Computed values

r2SCAN+rVV10 run on Fd-3m ZrMo2(100) on P63mc MgTe(11-20) finished: shortest interfacial contact distance = 2.77 Å, interfacial dipole = -0.42 eV
r2SCAN+rVV10 run on P6/mmm NbAu2(10-10) on P-3m1 Pr2O2S(01-11) finished: shortest interfacial contact distance = 2.04 Å, interfacial dipole = 1.40 eV
r2SCAN+rVV10 run on hexagonal Nb₂AlC(0001) on hexagonal Ba₄Ta₂O₉(101̄0), fit 2 finished: shortest interfacial contact distance = 1.99 Å, interfacial dipole = 3.28 eV
r2SCAN+rVV10 run on hexagonal Zr₅Ge₃(101̄0) on cubic SrTe(100) finished: shortest interfacial contact distance = 2.90 Å, interfacial dipole = 0.95 eV
r2SCAN+rVV10 run on tetragonal TiAl(110) on tetragonal Bi₂O₂Se(103) finished: shortest interfacial contact distance = 1.87 Å
r2SCAN+rVV10 run on orthorhombic CuSe₂(010) on cubic BaF₂(110), fit 2 finished: shortest interfacial contact distance = 3.11 Å, interfacial dipole = 0.288 eV
r2SCAN+rVV10 run on cubic Al(111) on orthorhombic YCrO₃(001) finished: shortest interfacial contact distance = 1.80 Å, interfacial dipole = 0.763 eV
r2SCAN+rVV10 run on tetragonal NbRu(101) on tetragonal NbAs(001) finished: shortest interfacial contact distance = 2.45 Å